With MS-B86bl, we obtain for LaRu2SiAs (space group I4mm) (-0.5% biaxial strain in the (001) plane) a DOS within ~0.2 eV of E<sub>F</sub> of 0.436 states/eV per atom, a strain energy per atom of 1.093 meV per atom and an average in-plane normal stress (+ tensile, − compressive) of -1.446 GPa.

With DFT-r2SCAN, we obtain for MnPd<sub>3</sub>Zn<sub>2</sub> (space group Cmmm) a net magnetic moment μ of 0.00 Bohr magnetons per atom.

With DFT-HSE06, we obtain for CoIr<sub>3</sub> (space group Pmmm) a theoretical band-gap energy of 0.00 eV.

Calculations on a (31-1) slab of zeta-MnZn<sub>13</sub> with DFT-r2SCAN (remark: perhaps lowered by a distortion) yield a specific surface energy of 0.80 J/m².

With r²SCAN+rVV10 with HSE06 band edges, we obtain for Zn(0001) on HfO2(210) (polar orthorhombic hafnia structure) an electron injection barrier of 2.39 eV.

Calculations on Na<sub>2</sub>CdIrF<sub>8</sub> (space group Cmmm) with DFT-r2SCAN yield an energy above hull (E<sub>hull</sub>) of 57 meV per atom, a cohesive energy of the solid of 3.78 eV per atom, a mass density of 4.86 g/cm³ and a formation energy with SOC of -2.354 eV per atom.

Calculations on O-vacancy-assisted migration of O-site N in rhombohedral lanthanum aluminium oxide (q=+1) with DFT-r2SCAN (remark: this method missed its lab check) yield an E<sub>mig</sub> for diffusion in three dimensions of 1.22 eV.

Calculations on a (10-11) slab of InZr<sub>3</sub>N<sub>2</sub> (space group P6<sub>3</sub>/mmc) with DFT-r2SCAN yield a specific surface energy of 1.66 J/m².

Calculations on a (110) slab of Fe<sub>5</sub>Co<sub>2</sub>Pt<sub>2</sub>Ni (space group P4mm) (3.8-Å-thick slab) with r²SCAN+rVV10 yield a DOS within ~0.2 eV of E<sub>F</sub> of 0.743 states/eV per atom, a spin polarization P close to the Fermi level of -54.54 % and a maximum local spin moment of 3.440 Bohr magnetons.

With DFT-r2SCAN, we obtain for NiCu<sub>5</sub> (space group C2/m) a DOS(E<sub>F</sub>) of 0.40 per eV per atom.

With DFT-r2SCAN, we obtain for LiSnF<sub>5</sub> (space group C2/c) a 11 component of the elastic stiffness tensor in Voigt notation of 50.4 GPa, a 12 component of the elastic stiffness tensor in Voigt notation of 14.5 GPa, a 13 component of the elastic stiffness tensor in Voigt notation of 28.7 GPa, a 22 component of the elastic stiffness tensor in Voigt notation of 12.9 GPa, a 23 component of the elastic stiffness tensor in Voigt notation of 9.7 GPa and a 33 component of the elastic stiffness tensor in Voigt notation of 83.5 GPa.

Calculations on Ti<sub>4</sub>MoWAl<sub>6</sub> (space group C2/m) with DFT-HSE06 yield a polycrystalline longitudinal sound velocity of 6.338 km s⁻¹, an isotropic aggregate V<sub>S</sub> of 3.330 km s⁻¹ and a Debye temperature from elastic constants of 444.1 K.